trigonal BaSrNi3 (space group P3m1); r²SCAN+rVV10; elastic constant (C11) 112 GPa; elastic constant (C12) 38.3 GPa; elastic constant (C13) 6.9 GPa; elastic constant (C33) 47.9 GPa; elastic constant (C44) 2.2 GPa; elastic constant (C14) -0.5 GPa
cubic Sr4As2Te (space group Fd-3m), temperature: 300 K; r²SCAN+rVV10; cubic forces at classical thermal displacements percent of harmonic 22; four phonon percent of heat carrying phonons scattering 6; tunnelling percent of conductivity 8
rhombohedral GdFe3(BO3)4 (space group R32); r²SCAN+rVV10 (remark: in its own antiferromagnetic order); net moment 0.0 μB/atom
orthorhombic BaV2O6 (space group C222); r2SCAN; refractive indices for light polarised (along a) 1.937; refractive indices for light polarised (along b) 1.901; refractive indices for light polarised (along c) 1.856
trigonal CV2 (space group P-3m1), +2% strain applied along the [0001] axis; GFN1-xTB (tight binding); energy relative to the unstrained cell 3.165 meV/atom; uniaxial stress, positive in tension 3.556 GPa
PtSe2/WTeS heterobilayer; r²SCAN+rVV10; binding energy 16.23 meV/Å²; spacing 3.373 Å; interface dipole -0.012 eV
P4/nmm LaOF(001) on Pm-3m SrTiO3(110), fit 4; r²SCAN+rVV10; work of separation 1.71 J/m²; shortest distance across 2.07 Å; interface dipole 0.223 eV
monoclinic ZrI4 (space group C2/c); r²SCAN and r²SCAN+rVV10; static permittivity 8
alpha-BaZrP2O8 (space group C2/m); HSE06+BSE; binding energy of the lowest direct exciton 1.353 eV; energy of the lowest bright exciton 4.987 eV; refractive index at 589 nm with excitons 1.808
tetragonal AgCuZnSiS4 (space group I-4); TASK (remark: doubtful); hole mass (harmonic mean over directions) 0.785 m_e
RbKMnS3 (space group P-1); r²SCAN+rVV10; electrons per atom (filled shells, Rb 4p) 6.0; band centre from the valence band top (filled shells, Rb 4p) -10.57 eV; electrons per atom (filled shells, K 3p) 6.0; band centre from the valence band top (filled shells, K 3p) -13.34 eV; electrons per atom (filled shells, Mn 3d) 5.5; band centre from the valence band top (filled shells, Mn 3d) -2.93 eV
Hf2MnSi2 (space group C2/m); r2SCAN; field gradient Vzz (Mn) -2.36 ×10²¹ V/m²; field gradient's asymmetry (Mn) 0.31; quadrupole coupling size (Mn) 18.8 MHz; highest NQR line (Mn) 5.54 MHz
double perovskite Ba2CaTeO6, Ca_Te; r²SCAN with HSE06 band edges; emission width at 300 K (electron capture at charge -3) 0.53 eV
defect chalcopyrite ZnGa2S4 (space group I-4), hole transport; r²SCAN+SOC; highest power factor over relaxation time (300 K) 24 ×10¹⁰ W/(m K² s); highest power factor over relaxation time (600 K) 60 ×10¹⁰ W/(m K² s); highest power factor over relaxation time (900 K) 81 ×10¹⁰ W/(m K² s)
WPd9Zn2 (space group P4/mmm); r2SCAN; states at the Fermi level per eV per atom of its element (W 5d) 0.82; states at the Fermi level per eV per atom of its element (Pd 4d) 0.54; states at the Fermi level per eV per atom of its element (Zn 3d) 0.010
cubic HgIr2S4 (space group Fd-3m), temperature: 300 K; r2SCAN; cubic forces at classical thermal displacements percent of harmonic 13; four phonon percent of heat carrying phonons scattering 9; tunnelling percent of conductivity 3
rhombohedral BaPbI (space group R-3m), +2% strain applied along the [11-20] axis; MACE-MPA-0+D3(BJ) (machine-learned potential) (remark: without LO-TO splitting); top optical phonon 114 cm-1
ZnAl2SnN4 (space group Pc); r2SCAN; net moment 0.0 μB/atom
hexagonal NaW3Se3 (space group P6_3/m); r²SCAN+rVV10; bulk modulus 48 GPa
Ti3Nb2Mo2 (space group C2/m); HSE06; volume 17 Å³/atom
Li2TeS (space group Cm); r2SCAN (remark: doubtful); mean electronic relative permittivity 7.070; long-wavelength refractive index (mean over directions) 2.659
hexagonal Mg3BAsO3 (space group P6_3/mmc); LMBJ; mean electron mass 0.21 m_e
ZrSe1.5S1.5 (space group P21/m), random alloy; r²SCAN+rVV10; mixing energy 10.3 meV/atom; interaction parameter 0.055 eV per shared site; density 4.73 g/cm³; volume above Vegard's law 0.7 %
orthorhombic Au5Sb (space group Cmmm); r2SCAN; reflectance (450 nm) 62 %; reflectance (550 nm) 72 %; reflectance (633 nm) 72 %; reflectance (650 nm) 72 %
rhombohedral CsAcSe2 (space group R-3m); r²SCAN+SOC; valence split off energy 0.44 eV; valence spin splitting 0.00 meV; valence spin splitting coefficient α 0.00 eV Å; conduction spin splitting 0.00 meV; conduction spin splitting coefficient α 0.00 eV Å
tetragonal Sc2Sn3Bi (space group I4_1/amd); r2SCAN; states at the Fermi level per eV per atom of its element (Sc 3d) 0.56; states at the Fermi level per eV per atom of its element (Sn 5s) 0.042; states at the Fermi level per eV per atom of its element (Sn 5p) 0.26; states at the Fermi level per eV per atom of its element (Bi 6s) 0.046; states at the Fermi level per eV per atom of its element (Bi 6p) 0.24
tetragonal ordered EuCd0.5Zn0.5 (space group P4/mmm); r2SCAN; field gradient Vzz (Eu) -1.30 ×10²¹ V/m²; field gradient's asymmetry (Eu) 0.00; quadrupole coupling size (Eu) 28.4 MHz; highest NQR line (Eu) 8.52 MHz; field gradient Vzz (Cd) -1.53 ×10²¹ V/m²; field gradient's asymmetry (Cd) 0.00
hexagonal Hf6ZnAl2 (space group P-62m); r2SCAN; states at the Fermi level per eV per atom of its element (Hf 5d) 0.94; states at the Fermi level per eV per atom of its element (Zn 3d) 0.037; states at the Fermi level per eV per atom of its element (Al 3p) 0.23
monoclinic Na2O2·8H2O (space group C2/c); r²SCAN+rVV10; shear modulus 12.4 GPa; Young's modulus 32.8 GPa; Poisson ratio 0.32; density 1.68 g/cm³; hydrostatic bulk modulus 28.8 GPa; universal anisotropy index 0.58
tetragonal WO3 (space group P4/ncc), -1.5% strain applied along the [001] axis; PBEsol (remark: doubtful: the cell's symmetry or starting geometry may have kept it from a lower structure); hole mass (harmonic mean over directions) 1.645 m_e; median energy of the optical transitions 4.124 eV; energy relative to the unstrained cell 2.222 meV/atom
orthorhombic La2RuN3 (space group Immm); r2SCAN; mean Bader basin volume (La) 18.7 Å³; mean Bader basin volume (Ru) 15.8 Å³; mean Bader basin volume (N) 13.3 Å³
tetragonal Nb3InBi (space group I4/mmm); r²SCAN+rVV10; volume 22 Å³/atom